Task: estimate the r²SCAN result for zinc hexafluorozirconate (ZnZrF<sub>6</sub>) [No. 148].
Answer: unit-cell volume (hexagonal axes, 24 atoms) 352.3 Å³

Task: estimate the r²SCAN result for Zr4Cu2Au2AlGa3 [Cmm2].
Answer: cell volume V 460.2 Å³ and number of formula units Z 2